First-principles data

Crystal, Space group, Functional, Result
monoclinic Li3TaO4, "C2/m, monoclinic", r2SCAN meta-GGA, total magnetic moment per formula unit 0.00 μB
hexagonal CsYSe2, "P6_3/mmc, hexagonal", r2SCAN meta-GGA, total magnetic moment 0.00 μB/formula unit